Crystal & Space group & Theory & Result \\
\hline
tetragonal VFe$_{6}$Ge & P4/mmm & DFT-r2SCAN & shortest Fe–Fe distance 2.49 angstrom; V–Fe nearest-neighbor distance 2.49 angstrom; Fe–Ge nearest-neighbor distance 2.51 angstrom \\
orthorhombic Ca$_{3}$Ni$_{6}$P$_{5}$ & Pmmn & DFT-r2SCAN & Ni–P nearest-neighbor distance 2.21 angstrom; Ca–P nearest-neighbor distance 2.84 angstrom \\
monoclinic La$_{5}$Ni$_{4}$ & C2/m & DFT-r2SCAN & shortest Ni–Ni distance 2.56 angstrom; La–Ni nearest-neighbor distance 2.80 angstrom \\
orthorhombic Fe$_{8}$Ge$_{2}$B$_{3}$ & Pmmn & DFT-r2SCAN & shortest B–B distance 1.78 angstrom; Fe–B nearest-neighbor distance 2.09 angstrom; Fe–Ge nearest-neighbor distance 2.45 angstrom \\
HfFeIrIn & F-43m & DFT-r2SCAN & Fe–In nearest-neighbor distance 2.78 angstrom; Hf–Fe nearest-neighbor distance 2.78 angstrom; Hf–Ir nearest-neighbor distance 2.78 angstrom \\
rhombohedral Rb$_{4}$Y$_{3}$PuO$_{8}$ & R$\bar{3}$m & r²SCAN+U & Y–O nearest-neighbor distance 2.31 angstrom; Pu–O nearest-neighbor distance 2.38 angstrom; Rb–O nearest-neighbor distance 2.89 angstrom \\
CoS2O6F2 & P-3 & r²SCAN+U+rVV10 & S–O nearest-neighbor distance 1.45 angstrom; S–F nearest-neighbor distance 1.56 angstrom; Co–O nearest-neighbor distance 2.08 angstrom \\
CdPbI2Br2 & C2/m & r²SCAN+rVV10 & Cd–Br nearest-neighbor distance 2.83 angstrom; Cd–I nearest-neighbor distance 2.99 angstrom; Pb–Br nearest-neighbor distance 3.03 angstrom \\
rhombohedral FrRb$_{3}$Au$_{4}$ & R$\bar{3}$m & DFT-r2SCAN & Rb–Au nearest-neighbor distance 3.51 angstrom; Fr–Au nearest-neighbor distance 3.64 angstrom \\
HoAu3Al7 & R-3c & DFT-r2SCAN & Au–Al nearest-neighbor distance 2.57 angstrom; Ho–Au nearest-neighbor distance 3.22 angstrom \\
TbTaO4 (terbium orthotantalate) & C2/c & DFT-r2SCAN & Ta–O nearest-neighbor distance 1.86 angstrom; Tb–O nearest-neighbor distance 2.31 angstrom \\
orthorhombic Y$_{3}$Ru$_{2}$Zn$_{9}$ & Immm & DFT-r2SCAN & shortest Zn–Zn distance 2.52 angstrom; Ru–Zn nearest-neighbor distance 2.57 angstrom; Y–Ru nearest-neighbor distance 2.91 angstrom; Y–Zn nearest-neighbor distance 2.95 angstrom \\
orthorhombic Rb$_{5}$BiO$_{4}$F$_{2}$ & Amm2 & r²SCAN+rVV10 & Bi–O nearest-neighbor distance 2.00 angstrom; Rb–O nearest-neighbor distance 2.70 angstrom; Rb–F nearest-neighbor distance 2.73 angstrom \\
monoclinic BiMnO$_{3}$ & P2$_{1}$/c & r²SCAN+U & Mn–O nearest-neighbor distance 1.91 angstrom \\
orthorhombic Sr$_{3}$RhAg$_{2}$ & Pnma & DFT-r2SCAN & Rh–Ag nearest-neighbor distance 2.73 angstrom; Sr–Rh nearest-neighbor distance 3.06 angstrom \\
C5H9NO3 & P21/c & r²SCAN+rVV10 & H–O nearest-neighbor distance 0.99 angstrom; H–N nearest-neighbor distance 1.02 angstrom; C–H nearest-neighbor distance 1.09 angstrom; C–O nearest-neighbor distance 1.23 angstrom; C–N nearest-neighbor distance 1.34 angstrom \\
monoclinic K$_{3}$Zn$_{2}$PtO$_{6}$ & C2/m & DFT-r2SCAN & Pt–O nearest-neighbor distance 2.02 angstrom; Zn–O nearest-neighbor distance 2.14 angstrom; K–O nearest-neighbor distance 2.61 angstrom \\
anti-Ruddlesden-Popper Sr$_{4}$P$_{2}$O & I4/mmm & r²SCAN+rVV10 & Sr–O nearest-neighbor distance 2.39 angstrom; Sr–P nearest-neighbor distance 3.03 angstrom \\
monoclinic Li$_{3}$Co(CO$_{3}$)(PO$_{4}$) & P2$_{1}$/m & r²SCAN+U & C–O nearest-neighbor distance 1.28 angstrom; P–O nearest-neighbor distance 1.52 angstrom; Li–O nearest-neighbor distance 1.87 angstrom; Co–O nearest-neighbor distance 2.01 angstrom \\
RuK2Cl4F2 & C2/m & DFT-r2SCAN & Ru–F nearest-neighbor distance 1.90 angstrom; Ru–Cl nearest-neighbor distance 2.35 angstrom; K–F nearest-neighbor distance 2.76 angstrom \\
NbCuP2 & Pnma & DFT-r2SCAN & Cu–P nearest-neighbor distance 2.37 angstrom; Nb–P nearest-neighbor distance 2.53 angstrom \\
orthorhombic LiBaLuSe$_{3}$ & Cmcm & r²SCAN+rVV10 & Li–Se nearest-neighbor distance 2.48 angstrom; Lu–Se nearest-neighbor distance 2.78 angstrom; Ba–Se nearest-neighbor distance 3.25 angstrom \\
trigonal NaPbVF$_{6}$ & P$\bar{3}$1c & r²SCAN+U & V–F nearest-neighbor distance 1.95 angstrom; Na–F nearest-neighbor distance 2.26 angstrom; Pb–F nearest-neighbor distance 2.48 angstrom \\
triclinic Li$_{2}$Mn$_{2}$Si$_{4}$O$_{11}$ & P$\bar{1}$ & r²SCAN+U & Si–O nearest-neighbor distance 1.59 angstrom; Li–O nearest-neighbor distance 1.96 angstrom; Mn–O nearest-neighbor distance 2.08 angstrom \\